Computed values

Calculations on CrFe$_{2}$CoP$_{2}$ (space group Pmc2$_{1}$, no. 26) with HSE06 yield a computed band gap of 0.38 eV.